DFT results

## CoGa2Cl8 in C2/c
r²SCAN+U+rVV10 results
volume of the conventional unit cell (44 atoms): 1090 Å³

## V₃Cr₄W in Im-3m
r2SCAN results
volume of the conventional unit cell: 201.0 Å³
number of formula units Z: 2

## La₂PbI₂ in R-3m
rVV10 results
unit cell volume (hexagonal axes, Z = 3): 614.0 Å³

## Ta₂ReS₄Se₂ in P3m1
rVV10 results
unit cell volume (Z = 1): 186.8 Å³
volume per atom: 20.75 Å³

## WMoSe6 in P3m1
r2SCAN results
conventional cell volume: 761.9 Å³
number of formula units Z: 3

## Ba₄Y₂Fe₂O₁₁ in Pmc2₁
HSE06 results
cell volume V (38 atoms): 592.8 Å³

## Ba₂YBiO₆ in R-3
HSE06 results
unit-cell volume (hexagonal axes, 30 atoms): 471.0 Å³

## KNaZnSe₂ in C2/c
HSE06 results
unit cell volume: 566.8 Å³
number of atoms in the cell: 20